Computed values

Crystal, Symmetry, Method, Result
TlZnRuCl6, P312, r2SCAN+rVV10, occupied Ru 4d band centre relative to the VBM -2.31 eV; Cl 3p PDOS per atom integrated over occupied states 5.4; occupied Cl 3p band centre relative to the VBM -3.42 eV
Cs2NaTl3I6, C2/m, r2SCAN+rVV10, occupied I 5p band centre relative to the VBM -1.08 eV
Tl3Pm2YSe6, C2/m, r2SCAN+rVV10, occupied Se 4p band centre relative to the VBM -2.59 eV
Rb2NpSnSe4, "P2/m, no. 10", r2SCAN+rVV10, occupied Sn 5s band centre relative to the VBM -5.34 eV; Sn 5p PDOS per atom integrated over occupied states 1.7; Se 4p PDOS per atom integrated over occupied states 4.7; occupied Se 4p band centre relative to the VBM -2.39 eV
AgInS2, "Pna21, no. 33", r2SCAN, occupied S 3p band centre relative to the VBM -2.86 eV
KGaCl3, "P21/c, no. 14", r2SCAN+rVV10, occupied Cl 3p band centre relative to the VBM -2.25 eV
Eu2SI2, "R-3m, no. 166", r2SCAN+rVV10, occupied I 5p band centre relative to the VBM -3.60 eV
Ca2Ga2Se2S3, "P-3m1, no. 164", r2SCAN+rVV10, occupied S 3p band centre relative to the VBM -1.63 eV
La2SeS2, Cmc21, r2SCAN+rVV10, occupied S 3p band centre relative to the VBM -2.35 eV